{"formula": "V11SrAs8O35", "sg": "P4", "xc": "r2SCAN+U", "modulus of elasticity in shear [GPa]": 25, "tensile modulus [GPa]": 60}
{"formula": "GaSc4N2S", "sg": "P-6m2", "xc": "DFT-r2SCAN", "modulus of elasticity in shear [GPa]": 92.1, "tensile modulus [GPa]": 224, "lateral contraction ratio ν": 0.21, "crystal density [g cm⁻³]": 4.26, "bulk modulus (K) [GPa]": 130, "Ranganathan–Ostoja-Starzewski anisotropy index": 0.01}
{"formula": "Zr2ZnGa2", "sg": "Fdd2", "xc": "DFT-r2SCAN", "modulus of elasticity in shear [GPa]": 77.8, "tensile modulus [GPa]": 192, "lateral contraction ratio ν": 0.23, "crystal density [g cm⁻³]": 7.20, "bulk modulus (K) [GPa]": 121, "Ranganathan–Ostoja-Starzewski anisotropy index": 0.05}
{"formula": "zirconium diarsenide", "sg": "Pnma", "xc": "DFT-r2SCAN", "modulus of elasticity in shear [GPa]": 76.1, "tensile modulus [GPa]": 188, "lateral contraction ratio ν": 0.23, "crystal density [g cm⁻³]": 6.95, "bulk modulus (K) [GPa]": 117, "Ranganathan–Ostoja-Starzewski anisotropy index": 0.15}
{"formula": "barium silver nitride Ba2AgN", "sg": "R3m", "xc": "r2SCAN+rVV10", "modulus of elasticity in shear [GPa]": 13.6, "tensile modulus [GPa]": 36.0, "lateral contraction ratio ν": 0.33, "crystal density [g cm⁻³]": 5.83, "bulk modulus (K) [GPa]": 34.4, "Ranganathan–Ostoja-Starzewski anisotropy index": 0.96}
{"formula": "intermetallic Ta2V3Sn", "sg": "P6_3/mmc", "xc": "DFT-r2SCAN", "modulus of elasticity in shear [GPa]": 49.1, "tensile modulus [GPa]": 135, "lateral contraction ratio ν": 0.38, "crystal density [g cm⁻³]": 10.9, "bulk modulus (K) [GPa]": 183, "Ranganathan–Ostoja-Starzewski anisotropy index": 0.21}
{"formula": "Ba3YSn2O9", "sg": "P-3m1", "xc": "DFT-r2SCAN", "modulus of elasticity in shear [GPa]": 74.6, "tensile modulus [GPa]": 189, "lateral contraction ratio ν": 0.27, "crystal density [g cm⁻³]": 6.47, "bulk modulus (K) [GPa]": 138, "Ranganathan–Ostoja-Starzewski anisotropy index": 0.16}
{"formula": "lithium lanthanum vanadium oxide LiLa2VO6", "sg": "C2", "xc": "DFT-r2SCAN", "modulus of elasticity in shear [GPa]": 40, "tensile modulus [GPa]": 106}
{"formula": "Sc3CS2", "sg": "C2/m", "xc": "DFT-r2SCAN", "modulus of elasticity in shear [GPa]": 88.5, "tensile modulus [GPa]": 213, "lateral contraction ratio ν": 0.20, "crystal density [g cm⁻³]": 3.64, "bulk modulus (K) [GPa]": 120, "Ranganathan–Ostoja-Starzewski anisotropy index": 0.13}
{"formula": "iridium germanide IrGe4", "sg": "Ccce", "xc": "DFT-r2SCAN", "modulus of elasticity in shear [GPa]": 61.6, "tensile modulus [GPa]": 156, "lateral contraction ratio ν": 0.26, "crystal density [g cm⁻³]": 9.25, "bulk modulus (K) [GPa]": 108, "Ranganathan–Ostoja-Starzewski anisotropy index": 1.1}
{"formula": "D011 nickel trialuminide", "measured": "Young's modulus = 143 GPa", "xc": "DFT-PBEsol", "modulus of elasticity in shear [GPa]": 71, "tensile modulus [GPa]": 179}
{"formula": "NiGa", "sg": "P6/mmm", "xc": "DFT-r2SCAN", "modulus of elasticity in shear [GPa]": 81.9, "tensile modulus [GPa]": 207, "lateral contraction ratio ν": 0.26, "crystal density [g cm⁻³]": 7.69, "bulk modulus (K) [GPa]": 147, "Ranganathan–Ostoja-Starzewski anisotropy index": 0.20}
{"formula": "Zn2SiO4-V", "sg": "Imma", "measured": "density = 5.34 g/cm³ (beta (modified spinel))", "xc": "DFT-r2SCAN", "modulus of elasticity in shear [GPa]": 74.7, "tensile modulus [GPa]": 198, "lateral contraction ratio ν": 0.33, "crystal density [g cm⁻³]": 5.35, "bulk modulus (K) [GPa]": 186, "Ranganathan–Ostoja-Starzewski anisotropy index": 0.51}
{"formula": "Ta4V13Cr3B16", "sg": "Pmmm", "xc": "DFT-r2SCAN", "modulus of elasticity in shear [GPa]": 204.9, "tensile modulus [GPa]": 489}
{"formula": "Ti2Ga2Al", "sg": "P4/m", "xc": "DFT-r2SCAN", "modulus of elasticity in shear [GPa]": 82.9, "tensile modulus [GPa]": 202, "lateral contraction ratio ν": 0.22, "crystal density [g cm⁻³]": 5.60, "bulk modulus (K) [GPa]": 120, "Ranganathan–Ostoja-Starzewski anisotropy index": 0.30}
{"formula": "sodium bismuth iron oxide NaBi2FeO6", "sg": "R3", "xc": "r2SCAN+U", "modulus of elasticity in shear [GPa]": 48.8, "tensile modulus [GPa]": 127, "lateral contraction ratio ν": 0.31, "crystal density [g cm⁻³]": 7.30, "bulk modulus (K) [GPa]": 104, "Ranganathan–Ostoja-Starzewski anisotropy index": 0.45}